Calculations on CsVO2(SO4) (space group Pbcm) with r²SCAN yield an average atomic basin volume of cesium from Bader analysis of 36.1 Å3, an average atomic basin volume of vanadium from Bader analysis of 7.1 Å3, an average atomic basin volume of sulfur from Bader analysis of 3.6 Å3 and an average atomic basin volume of oxygen from Bader analysis of 16.7 Å3.
Calculations on tetragonal ScCo$_4$Sn$_2$Ge$_4$ (space group I$\bar{4}$2m, no. 121) with r²SCAN yield an average atomic basin volume of scandium from Bader analysis of 12.1 Å3, an average atomic basin volume of cobalt from Bader analysis of 13.0 Å3, an average atomic basin volume of tin from Bader analysis of 19.9 Å3 and an average atomic basin volume of germanium from Bader analysis of 17.7 Å3.
With r²SCAN, we obtain for tetragonal TlBi$_2$O$_4$Cl (space group P4/mmm, no. 123) an average atomic basin volume of thallium from Bader analysis of 15.1 Å3, an average atomic basin volume of bismuth from Bader analysis of 20.1 Å3, an average atomic basin volume of chlorine from Bader analysis of 28.6 Å3 and an average atomic basin volume of oxygen from Bader analysis of 12.7 Å3.
With r2SCAN+rVV10, we obtain for monoclinic Tl$_3$Bi$_2$NpTe$_6$ (space group C2/m, no. 12) an average atomic basin volume of thallium from Bader analysis of 32.0 Å3, an average atomic basin volume of bismuth from Bader analysis of 26.9 Å3, an average atomic basin volume of neptunium from Bader analysis of 24.3 Å3 and an average atomic basin volume of tellurium from Bader analysis of 41.4 Å3.
With r2SCAN+rVV10, we obtain for cubic Ag$_3$InHfTe$_4$ (space group P$\bar{4}$3m, no. 215) an average atomic basin volume of silver from Bader analysis of 26.5 Å3, an average atomic basin volume of indium from Bader analysis of 34.5 Å3, an average atomic basin volume of hafnium from Bader analysis of 16.9 Å3 and an average atomic basin volume of tellurium from Bader analysis of 43.5 Å3.
Calculations on AgSeCl5 (space group C2/c) with r2SCAN+rVV10 yield an average atomic basin volume of silver from Bader analysis of 24.4 Å3, an average atomic basin volume of selenium from Bader analysis of 14.5 Å3 and an average atomic basin volume of chlorine from Bader analysis of 29.1 Å3.
With r²SCAN, we obtain for tetragonal ScCo$_2$RhB (space group P4/mmm, no. 123) an average atomic basin volume of scandium from Bader analysis of 10.0 Å3, an average atomic basin volume of cobalt from Bader analysis of 13.2 Å3, an average atomic basin volume of rhodium from Bader analysis of 18.0 Å3 and an average atomic basin volume of boron from Bader analysis of 7.2 Å3.
With r²SCAN, we obtain for Ag5Zn (space group R-3c) an average atomic basin volume of silver from Bader analysis of 17.3 Å3 and an average atomic basin volume of zinc from Bader analysis of 14.0 Å3.
With r²SCAN, we obtain for orthorhombic Mg$_3$IrGa (space group Pmmn, no. 59) an average atomic basin volume of magnesium from Bader analysis of 6.9 Å3, an average atomic basin volume of iridium from Bader analysis of 39.9 Å3 and an average atomic basin volume of gallium from Bader analysis of 31.8 Å3.
Calculations on tetragonal Sr$_2$Pd$_4$In$_3$Ge (space group P$\bar{4}$m2, no. 115) with r²SCAN yield an average atomic basin volume of strontium from Bader analysis of 19.7 Å3, an average atomic basin volume of palladium from Bader analysis of 24.6 Å3, an average atomic basin volume of indium from Bader analysis of 22.2 Å3 and an average atomic basin volume of germanium from Bader analysis of 22.2 Å3.
With r²SCAN, we obtain for La2HfO5 (space group Cmcm) an average atomic basin volume of lanthanum from Bader analysis of 20.8 Å3, an average atomic basin volume of hafnium from Bader analysis of 10.7 Å3 and an average atomic basin volume of oxygen from Bader analysis of 17.4 Å3.
Calculations on V4AuC2As (space group P-6m2) with r²SCAN yield an average atomic basin volume of vanadium from Bader analysis of 8.8 Å3, an average atomic basin volume of gold from Bader analysis of 21.7 Å3, an average atomic basin volume of carbon from Bader analysis of 11.1 Å3 and an average atomic basin volume of arsenic from Bader analysis of 17.9 Å3.